{"compound": "Cs2SmReN4", "space_group": "Pmn2_1", "method": "r²SCAN", "Debye sound velocity [km/s]": 2.05, "maximum sound velocity over all directions [km/s]": 4.11, "slowest speed of sound in any crystal direction [km/s]": 1.33, "characteristic acoustic impedance of the polycrystalline material [MRayl]": 22.7, "Cahill's glass limit of the phonon thermal conductivity at 300 K [W/m·K]": 0.50}
{"compound": "murdochite (PbCu6O8)", "method": "r2SCAN+U", "Debye sound velocity [km/s]": 3.00, "maximum sound velocity over all directions [km/s]": 5.75, "slowest speed of sound in any crystal direction [km/s]": 2.64, "characteristic acoustic impedance of the polycrystalline material [MRayl]": 34.3, "Cahill's glass limit of the phonon thermal conductivity at 300 K [W/m·K]": 0.96}
{"compound": "Ag2O3", "space_group": "Fdd2", "method": "r²SCAN", "Debye sound velocity [km/s]": 2.56, "maximum sound velocity over all directions [km/s]": 5.37, "slowest speed of sound in any crystal direction [km/s]": 1.75, "characteristic acoustic impedance of the polycrystalline material [MRayl]": 32.0, "Cahill's glass limit of the phonon thermal conductivity at 300 K [W/m·K]": 0.87}